{"compound": "berthierite (FeSb₂S₄)", "method": "DFT (r2SCAN)", "high-frequency edge of the phonon DOS [cm^-1]": 352, "highest zone-centre LO frequency [cm^-1]": 352}
{"compound": "Sc₂GeSe", "space_group": "C2/c", "method": "DFT-PBEsol", "mean atomic volume [A^3/atom]": 20}
{"compound": "BaSr", "space_group": "P-6m2", "method": "DFT (r2SCAN)", "maximum ρλ over the transport axes [×10⁻¹⁶ Ω m²]": 102}
{"compound": "Ca₂BrClF₂", "space_group": "P4mm", "method": "r2SCAN+rVV10", "electron effective mass for density of states calculations [m0]": 0.72, "Nc at 300 K [cm^-3]": 1.5e+19, "energy difference between the first and second conduction bands [eV]": 0.43, "valence-band hole effective mass [m0]": 6.5, "valence-band density-of-states effective mass [m0]": 15, "effective density of states in the valence band at 300 K [cm^-3]": 1.5e+21}
{"compound": "HfS₃", "space_group": "Cmcm", "system": "missing S atom (v_S), 8g (0.2, 0.91, 0.25), in the defect's most favourable growth limit", "method": "r2SCAN+rVV10 with HSE06 band edges", "charge-state 0 formation energy (EF at the VB maximum) [eV]": 0.32, "charge-state -1 formation energy (EF at the VB maximum) [eV]": 2.23, "charge-state -2 formation energy (EF at the VB maximum) [eV]": 3.53}
{"compound": "CuCdAlS₃", "space_group": "Cm", "system": "biaxially strained by -1% in the (001) plane", "method": "DSH", "computed direct gap Eg,dir [eV]": 2.681}
{"compound": "Fm-3m NaI(110) on F-43m ZnS(110)", "method": "r2SCAN+rVV10 with HSE06 band edges", "valence band offset ΔEv (positive if lower in ZnS) [eV]": -0.556, "conduction band offset ΔEc (positive if lower in ZnS) [eV]": 0.508}
{"compound": "CsCrP₂OS₆", "space_group": "C2", "method": "r2SCAN+rVV10", "chromium site moment [μ_B]": 2.74}
{"compound": "Sr₂InTeSe₅", "space_group": "Cmc2₁", "method": "r2SCAN+rVV10", "Se 4p electron count per atom (filled states)": 4.8, "occupied Se 4p band centre relative to EF [eV]": -3.01}
{"compound": "PdRhO3", "space_group": "Cmmm", "method": "DFT (r2SCAN)", "interband contribution to ε2 at 3 eV": 10, "interband contribution to ε2 at 5 eV": 6.4}
{"compound": "4H-SiC", "system": "P on the C site neighboring vanadium on the Si site", "method": "hybrid DFT (HSE06)", "remark": "at or just beyond a band edge in HSE06", "charge-state transition level (0/1−) referenced to the VBM [eV]": 3.23, "charge-state transition level (0/1−) under the CBM [eV]": -0.09}
{"compound": "zinc-blende GaP", "space_group": "F-43m", "system": "Mg on Ga's site next to a vacancy of P", "method": "hybrid DFT (HSE06)", "metastable charge-state transition level (2+/1+) referenced to the VBM [eV]": 0.41, "metastable charge-state transition level (2+/1+) under the CBM [eV]": 1.82, "metastable charge-state transition level (1+/0) referenced to the VBM [eV]": 0.18, "metastable charge-state transition level (1+/0) under the CBM [eV]": 2.05}
{"compound": "Re4S2Se5Te", "space_group": "P3m1", "method": "rev-vdW-DF2", "net magnetization [μB/atom]": 0.0}
{"compound": "YBi₂FeO₆", "space_group": "R3", "method": "r2SCAN+U", "F_vib(50 K) [meV/atom]": 52, "F_vib(100 K) [meV/atom]": 49, "F_vib(200 K) [meV/atom]": 36, "F_vib(298 K) [meV/atom]": 14, "F_vib(600 K) [meV/atom]": -92, "F_vib(1000 K) [meV/atom]": -290}
{"compound": "InB₃O₆", "space_group": "Ibam", "method": "DFT (r2SCAN)", "mean atomic volume [A^3/atom]": 9}
{"compound": "Rh2Se3", "space_group": "P-31c", "method": "DFT (r2SCAN)", "mean atomic volume [A^3/atom]": 20}
{"compound": "Cd4ZnO5", "space_group": "R3m", "method": "DFT (r2SCAN)", "average QTAIM charge of Cd [e]": 1.20, "average QTAIM charge of Zn [e]": 1.26, "average QTAIM charge of O [e]": -1.21}
{"compound": "Mg₂InSn₂", "space_group": "Cmmm", "method": "DFT (r2SCAN)", "energy width ΔE of the hyperbolic window [eV]": 0.24, "average imaginary part of the interband relative permittivity (800–2500 nm)": 27}
{"compound": "CsLiTeCl₆", "space_group": "P312", "system": "external pressure of 6 GPa", "method": "DFT-PBEsol", "frequency of the lowest Γ-point optical mode (negative values denote imaginary frequencies) [cm^-1]": -51.79, "mean high-frequency relative permittivity": 4.031, "orientationally averaged refractive index in the long-wavelength limit": 2.008}
{"compound": "Li₄Cu₃CrO₈", "space_group": "R-3m", "method": "DFT (r2SCAN)", "effective mass of electrons [m0]": 1.60}
{"compound": "LiNbO3-type ZnSnO₃", "system": "Li on the Zn site (Li_Zn)", "method": "r2SCAN with HSE06 band edges", "300 K emission peak width (FWHM) for capture of a CBM electron by the 0 charge state [eV]": 0.64}
{"compound": "Ag2ZnTiS4", "space_group": "I-4", "system": "(110) surface, slab: large", "method": "the study of adsorption in HSE06 (starting from r2SCAN's structures)", "E_ads of CO (HSE06) [eV]": -0.31}
{"compound": "Sr2BiIn3O8", "space_group": "R3m", "method": "DFT (r2SCAN)", "remark": "signs depend on the cell's orientation", "piezoelectric stress coefficient e15 [C/m2]": 0.12, "piezoelectric stress coefficient e22 [C/m2]": -0.55, "piezoelectric stress coefficient e31 [C/m2]": -0.18, "piezoelectric stress coefficient e33 [C/m2]": -0.80}
{"compound": "Ce2PH2Cl", "space_group": "P-3m1", "method": "DFT (r2SCAN)", "Vzz(Cl) [×10²¹ V/m²]": 2.19, "electric field gradient asymmetry η at the chlorine nucleus": 0.02, "abs(CQ) for Cl [MHz]": 4.32, "maximum chlorine nuclear quadrupole resonance (NQR) frequency [MHz]": 2.16}